Computed values

[r²SCAN] TaFeAs [Pnma], no spin: heat of formation = -0.26 eV atom⁻¹
[LDA] 2H-SnS2 [P-3m1], sheet, 4 layers: energy of cleavage = 0.17 J/m2
[r²SCAN] thorium rhenium silicide ThRe₂Si₂ [Imma]: computed bandgap = 0.00 eV
[r²SCAN] YHfO2N [P1]: ρ_calc = 8.09 g/cc, energy of cohesion = 7.30 eV atom⁻¹
[LDA] Sn5GeSi4 [Imm2]: lattice parameter a = 4.221 Å, b-axis lattice constant = 20.98 Å, unit-cell parameter c = 5.959 Å, ρ_calc = 4.899 g/cc, ⟨dNN⟩ = 2.520 Å
[r²SCAN] Sc2Ni2Pb [Cmmm]: heat of formation = -0.49 eV atom⁻¹
[BLYP] titanium tungsten oxide TiWO₅ [Amm2]: atomic volume = 13.7 Å3/atom
[r2SCAN+rVV10] intermetallic Na₄MgBi₂ [R3m]: heat of formation = -0.46 eV atom⁻¹
[r2SCAN+rVV10] intermetallic RbAu₂ [P6/mmm]: atomic volume = 29.4 Å3/atom
[r²SCAN] sodium tellurate (Na₂TeO₄) [P2/c]: high-frequency dielectric constant = 2.65, lowest zone-center optical phonon frequency = 71 cm^-1, highest zone-centre phonon wavenumber with the longitudinal-optical (LO) correction = 767 cm^-1, lowest IR-active phonon frequency = 71 cm^-1, static birefringence Δn(0) = 0.92
[PET-OMat-S (machine-learned potential)] intermetallic TaNbMo₂ [Fm3̄m]: compression modulus = 217 GPa
[PET-MAD-S 1.6 (machine-learned potential)] magnesium mercury sulfide MgHgS₂ [P4̄m2]: heat of formation = -0.94 eV atom⁻¹
[r²SCAN] iron nickel phosphide FeNiP₂ [Pmc2₁]: ρ_calc = 6.37 g/cc, energy above the lowest-energy combination of other phases = 64 meV/atom, energy of cohesion = 4.43 eV atom⁻¹, DOS at the Fermi level = 0.36 per eV per atom
[r²SCAN] intermetallic Zr₂Nb₂MoAl [C2/m] (remark: the magnetic order is undecided): net spin moment = 0.14 Bohr magnetons per atom
[r2SCAN+rVV10] NaAuTe2 [P4/mbm]: ρ_calc = 6.70 g/cc, energy above the lowest-energy combination of other phases = 47 meV/atom, energy of cohesion = 2.91 eV atom⁻¹
[r²SCAN] intermetallic TiCoOsGa [F4̄3m]: ρ_calc = 11.53 g/cc, energy above the lowest-energy combination of other phases = 31 meV/atom, energy of cohesion = 5.56 eV atom⁻¹, DOS at the Fermi level = 0.06 per eV per atom